Computed values

AlTiSiN [P63mc] by MACE-MPA-0 (machine-learned potential) (remark: doubtful: it relaxed to a cell whose proportions differ from the given one's by over 8%) => unit cell volume 97.28 Å³, number of atoms in the cell 8
TaAu6Sb [P4/mmm] by MACE-MPA-0 (machine-learned potential) => unit-cell volume 152.3 Å³, number of formula units Z 1, volume per atom 19.04 Å³
diamond-cubic Ge [Fd-3m] by DFT (LDA) => unit cell volume 182.4 Å³, number of atoms in the cell 8
BrCs₅I₄ [Imm2] by r²SCAN+rVV10 => unit cell volume 934.4 Å³, number of formula units Z 2
B4 MgS by DFT (LDA) => cell volume V (Z = 2) 89.34 Å³
Al₅Pt [P3̄m1] by DFT (r2SCAN) => unit cell volume 94.23 Å³, number of atoms in the cell 6, volume per atom 15.70 Å³
HfO₃Sr [Pnma] by rev-vdW-DF2 => cell volume (20 atoms) 274.2 Å³
InMg₂N₄P [Pmn2₁] by vdW-DF-cx => unit cell volume (Z = 2) 196.7 Å³
Hg₂LiZn [Cmcm] by DFT (r2SCAN) => cell volume V (16 atoms) 292.2 Å³
Pb4GeSn3 [P-43m] by DFT-PBEsol => unit cell volume 291.5 Å³, number of atoms in the cell 8
Cd2ZnSe2S [Imm2] by DFT (r2SCAN) => volume of the conventional unit cell 305.2 Å³, number of atoms in the cell 12
CoF₁₂Ni₃Rb₄ [R3̄m] by PBE+U => cell volume (hexagonal axes) 913.2 Å³, number of formula units Z 3, volume per atom 15.22 Å³
Ge₃Si [R3m] by DFT-PBEsol => conventional cell volume (hexagonal axes) 263.8 Å³, number of atoms in the cell 12
NbPd₄Pt₂Zr [P4/mmm] by rev-vdW-DF2 => conventional cell volume 126.3 Å³, number of atoms in the cell 8, volume per atom 15.78 Å³
AlGaO₃ [R3c] by DFT (r2SCAN) => conventional cell volume (hexagonal axes) 272.0 Å³, number of atoms in the cell 30
GdIr [P6₃/mmc] by PET-OMat-S (machine-learned potential) => cell volume 93.57 Å³, number of formula units Z 2
CdI2-type Cl₂Fe by rev-vdW-DF2 => unit cell volume 60.42 Å³, number of formula units Z 1, volume per atom 20.14 Å³
O₂Ru [P4₂/mnm] by PET-OMAD-S (machine-learned potential) => unit-cell volume 61.75 Å³, number of atoms in the cell 6
AgIn₂Sc [Fm3̄m] by DFT (LDA) => unit cell volume (16 atoms) 315.6 Å³
HgIn2S4 [Fd-3m] by r²SCAN+D4 => conventional cell volume (56 atoms) 1295 Å³, volume per atom 23.13 Å³
Rb2KTlI4 [P2/m] by r²SCAN+SOC => unit cell volume 378.2 Å³, number of formula units Z 1
LaPSrTe [R3m] by DFT-PBEsol => unit cell volume (hexagonal axes, 12 atoms) 372.5 Å³
Sc2YAlO6 [R-3] by DFT (r2SCAN) => unit cell volume (hexagonal axes, Z = 3) 353.6 Å³
GePbSi [C2] by PET-MAD-S 1.6 (machine-learned potential) => volume of the unit cell 324.3 Å³, number of formula units Z 4